## Sr3Zn2Al4 (C2/m)
r2SCAN results
Sr 4d partial density of states at the Fermi level per eV per Sr atom: 0.38
Zn 3d partial density of states at the Fermi level per eV per Zn atom: 0.009
Al 3p partial density of states at the Fermi level per eV per Al atom: 0.42

## perovskite RhNdO3 (Pnma), T/K = 300
r2SCAN results
phononic part of the thermal conductivity: 7.7 W m⁻¹ K⁻¹
κ_L (isotopically pure): 7.7 W m⁻¹ K⁻¹
phonon thermal conductivity for a grain size of 100 nm: 5.3 W m⁻¹ K⁻¹
lattice thermal diffusivity (D_lat): 2.8 mm²/s
volumetric heat capacity at constant volume: 2.69 MJ/(m³ K)
specific-heat-weighted anharmonic phonon linewidth in percent of frequency: 1.7

## CdLiPO4 (Pna21)
r2SCAN results
rms vibrational amplitude of lithium along a single axis at T = 0 K: 0.097 Å
rms vibrational amplitude of cadmium along a single axis at T = 0 K: 0.038 Å
rms vibrational amplitude of phosphorus along a single axis at T = 0 K: 0.042 Å
rms vibrational amplitude of oxygen along a single axis at T = 0 K: 0.059 Å

## CoMnO3 (R-3), (10-14) surface, ending in O over 2 O, from the bulk band edges
HSE06 results
E_vac − E_VBM: 7.18 eV

## CuYCaSeS2 (Cmcm)
r2SCAN results
conduction-band density-of-states effective mass: 1.1 m0
N_C (300 K): 2.9e+19 per cm³
energy difference between the first and second conduction bands: 0.26 eV
effective hole mass: 1.1 m0
hole DOS mass m_dh: 2.3 m0
valence band effective density of states N_v at 300 K: 8.7e+19 per cm³

## Cr4AuGaC2 (P-6m2)
r2SCAN results
EFG V_zz (Ga): -15.6 ×10²¹ V/m²
Ga-site field-gradient asymmetry parameter: 0.00
magnitude of the Ga quadrupole coupling constant: 64.5 MHz
highest Ga NQR frequency: 32.3 MHz

## indium niobate (Pnc2)
HSE06+BSE results
ground-state direct-exciton binding energy: 0.752 eV
E_opt (first bright exciton): 4.385 eV
589 nm refractive index with excitonic contributions included: 2.258

## sodium iridium oxide Na4IrO4 (C2/m)
r2SCAN results
remark: doubtful
hole effective mass (harmonic mean over directions): 2.935 m0

## zinc zirconium oxide Zn2ZrO4 (C2/m)
r2SCAN results
bulk modulus B_0: 107 GPa

## Ti6CP2 (C2/m)
r2SCAN results
Im ε_inter at ħω = 0.5 eV: 54
Im ε_inter at ħω = 0.75 eV: 28
Im ε_inter at ħω = 1 eV: 28
Im ε_inter at ħω = 1.25 eV: 26
Im ε_inter at ħω = 1.5 eV: 24
Im ε_inter at ħω = 2 eV: 20

## AlCdSiAs3 (P21)
HSEsol results
theoretical smallest valence-to-conduction band separation at the same k-point: 2.02 eV
mass per unit volume: 4.71 g/cc

## silver gold oxide AgAuO2 (P21/c), n-type conduction
r2SCAN + spin-orbit coupling results
remark: The undoped crystal's own electrons and holes change the coefficient by 10 μV/K or more up to 10¹⁹ per cm³ at 900 K, and the second set's often at heavier doping and lower temperature too. Those values hang on the gap, and on giving electrons and holes the same relaxation time. r2SCAN usually makes a gap too narrow. HSE06 gives these bands a gap of 1.85 eV
maximum S²σ/τ at 300 K: 12 ×10¹⁰ W/(m K² s)
maximum S²σ/τ at 600 K: 31 ×10¹⁰ W/(m K² s)
maximum S²σ/τ at 900 K: 48 ×10¹⁰ W/(m K² s)

## SrSi7N10 (Pc), T/K = 600
r2SCAN results
phononic part of the thermal conductivity for heat flow along the crystallographic a axis: 2.6 W m⁻¹ K⁻¹
b-axis lattice thermal conductivity: 2.6 W m⁻¹ K⁻¹
κ_L along c: 3.3 W m⁻¹ K⁻¹

## ZnGaAlTeSe3 (P1)
r2SCAN+rVV10 results
average second-order on-site IFC of Zn atoms: 93 N/m
average second-order on-site IFC of Ga atoms: 151 N/m
average second-order on-site IFC of Al atoms: 164 N/m
average second-order on-site IFC of Te atoms: 131 N/m
average second-order on-site IFC of Se atoms: 132 N/m

## Pd8Ge2P (C2/m)
r2SCAN results
plasma frequency ω_p: 4.39 eV
root-mean-square Fermi velocity: 5.93 ×10⁵ m/s
ρλ: 16.0 ×10⁻¹⁶ Ω m²
minimum plasma energy ħω_p: 3.38 eV
ħω_p (max): 5.32 eV
ρλ product along the best axis: 11.9 ×10⁻¹⁶ Ω m²

## SrLa6Te8 (Fm-3m)
r2SCAN+rVV10 results
Im ε_inter at ħω = 0.5 eV: 1.1
Im ε_inter at ħω = 0.75 eV: 1.6
Im ε_inter at ħω = 1 eV: 4.5
Im ε_inter at ħω = 1.25 eV: 1.9
Im ε_inter at ħω = 1.5 eV: 1.9
Im ε_inter at ħω = 2 eV: 2.2